Within PBE, AlCrS3 in C2 is found to have a unit cell volume of 356.0 Å³ and a number of formula units Z of 4.
Within BEEF-vdW, K2LaNb5O15 in P4/mbm is found to have a cell volume V of 642.0 Å³, a number of formula units Z of 2 and a volume per atom of 13.96 Å³.
ordered Mg0.75Zn0.25Te in P-4m2 was studied in PET-OMat-S (machine-learned potential), where its volume of the unit cell equals 266.2 Å³, its number of atoms in the cell equals 8 and its volume per atom equals 33.28 Å³.
Within PBEsol, ordered Ga0.75Al0.25Sb in Pm is found to have a unit cell volume (8 atoms) of 229.3 Å³.
Within r2SCAN, CrNi15Al4 in P4/mmm is found to have a unit-cell volume of 218.8 Å³ and a number of atoms in the cell of 20.
CuAl5 in C2/m was studied in EAM (force field), where its unit-cell volume equals 190.6 Å³ and its number of formula units Z equals 2.
Within r2SCAN, ZnGe2O5 in C2/c is found to have a volume of the unit cell of 361.1 Å³ and a number of atoms in the cell of 32.
Sr2Rh5Ga4 in Fmmm was studied in r2SCAN, where its cell volume V equals 833.8 Å³ and its number of atoms in the cell equals 44.
TaWAs2 in Amm2 was studied in PET-OMAD-S (machine-learned potential), where its unit cell volume (Z = 6) equals 388.4 Å³.
Within r2SCAN, magnesium dimolybdate (MgMo2O7) in P21 is found to have a volume of the conventional unit cell (20 atoms) of 343.8 Å³.
TiFe5Si2 in R-3m was studied in r2SCAN, where its volume of the conventional unit cell (hexagonal axes, 24 atoms) equals 263.3 Å³.
Within PET-OMat-S (machine-learned potential), Ti2Pd2NiCuZn2 in P-4m2 is found to have a volume of the conventional unit cell (Z = 1) of 113.6 Å³ and a volume per atom of 14.21 Å³.